Task: estimate the hybrid DFT (HSE06) result for Ge2S3 (C2/m).
Answer: calculated band gap Eg 2.79 eV

Q: What does DFT (r2SCAN) give for TaVSi (P4/nmm)?
A: The calculated band gap Eg is 0.00 eV.

Q: What does hybrid DFT (HSE06) give for FeB2O4 (P-1)?
A: The calculated band gap Eg is 3.98 eV.

Task: estimate the hybrid DFT (HSE06) result for KNiFeF6 (P312).
Answer: calculated band gap Eg 4.38 eV